Calculations on MgHfO3 in R-3 (at 300 K) with r²SCAN yield a phonon frequency at 50% of cumulative κ<sub>lat</sub> (grain size 100 nm) of 81 cm⁻¹ and a phonon frequency at 90% of cumulative κ<sub>lat</sub> (grain size 100 nm) of 273 cm⁻¹.